{"formula": "HfZrGe₂O₈", "sg": "Pmm2, #25", "case": "under an applied pressure of 8 GPa", "xc": "PBE+D3(BJ)", "longest Ge–X distance (X = first-shell neighbor) [Å]": 1.916, "ΔV/V [%]": -4.652}